CuF6Pb (space group P-1, #2); Boltzmann equation in the hybrid HSE06 (remark: without scattering by spins); ratio of the best direction's lattice thermal conductivity to the worst's at 300 K by the Boltzmann equation in HSE06 2.32; lattice thermal conductivity in its worst direction at 300 K by the Boltzmann equation in HSE06 1.51 W/(m K); mean lattice thermal conductivity in HSE06 at 300 K 2.57 W/(m K)